Simulation summary

SCAN run on nickel nitride Ni₄N [Pm-3m] (remark: doubtful: the cells may be in different spin or electronic states, so their differences needn't come from the stated change) finished: net magnetic moment = 1.87 μB/formula unit
PBE run on lithium vanadium oxide LiV₂O₅ [Pmmn] (remark: another spin order may be lower) finished: magnetic moment = 1.00 μB/formula unit
r2SCAN run on Fe4IrNiGe2 [P-4m2] (remark: doubtful: it relaxed to a cell whose proportions differ from the given one's by over 8%; another spin order may be lower) finished: net moment = 11.03 μB/formula unit
r2SCAN run on CsZnVO₄·H₂O [P1] finished: magnetic moment = 0.00 μB/formula unit